First-principles data

compound; symmetry; system; theory; result
Cd2Ta2O7; Fd-3m; holes; r2SCAN + spin-orbit coupling; "maximum power factor per unit relaxation time (PF/τ) at 300 K 36 ×10¹⁰ W/(m K² s); maximum power factor per unit relaxation time (PF/τ) at 600 K 44 ×10¹⁰ W/(m K² s); maximum power factor per unit relaxation time (PF/τ) at 900 K 45 ×10¹⁰ W/(m K² s)"
YRuGeSi; P21/m; 99Ru Mössbauer spectrum; r²SCAN; "Ru isomer shift δ (vs. Ru metal) -0.27 mm/s; Mössbauer quadrupole coupling of ruthenium -0.26 mm/s; electric field gradient Vzz at Ru -3.29 ×10²¹ V/m²; electric field gradient asymmetry η at the ruthenium nucleus 0.36"
monoclinic Al3Au2Y2; C2/m; -; r²SCAN; electronic density of states N(EF) with SO coupling 0.30 per eV per atom
monoclinic MoNb2Se6; C2/m; -; r2SCAN+rVV10; "Re εr at 633 nm wavelength 11; absorptive part ε2 of the complex permittivity for 633 nm light 12"
orthorhombic K3Na4Si3BF22; Imm2; -; HSE; "calculated direct band gap 9.63 eV; bandgap calculated with spin–orbit coupling (SOC) 9.63 eV"
hexagonal PdTiGe; P-6m2; -; SevenNet-0 (machine-learned potential); "Hill shear modulus 36.84 GPa; modulus of elasticity (Hill average) 101.3 GPa; energy relative to the Pnma phase 54.68 meV atom⁻¹; Poisson's ratio (Voigt–Reuss–Hill average) 0.375; polycrystalline longitudinal sound velocity 4.737 km/s; transverse wave speed cT in a polycrystalline solid 2.119 km/s"
hexagonal Al3Zn3Ag; P63/m; -; r²SCAN; calculated VBM–CBM gap 0.00 eV
orthorhombic In4PtMg; Cmcm; -; r²SCAN; DOS at EF 0.27 per eV per atom
Ba2Sr2Bi2S; I4/mmm; -; r2SCAN+rVV10; "mean Bader charge on barium atoms 1.34 e; mean Bader charge on strontium atoms 1.40 e; mean Bader charge on bismuth atoms -1.96 e; mean Bader charge on sulfur atoms -1.54 e"
monoclinic CuMnSe2O8; C2/m; -; r2SCAN+U; "hull distance 102 meV atom⁻¹; density 4.53 g/cm³"
monoclinic Fe2SbCl8; C2/m; -; r2SCAN+U+rVV10 shifted to the HSE06 gap; "calculated blueshift of the absorption onset from the bandgap 0.05 eV; optical absorption edge at 10 μm⁻¹ (direct transitions only) 0.48 eV; linear absorption coefficient (direct transitions, 589 nm) 5.7 per μm"
triclinic C13H9ClO2; P-1; -; r2SCAN+rVV10; bulk modulus 12 GPa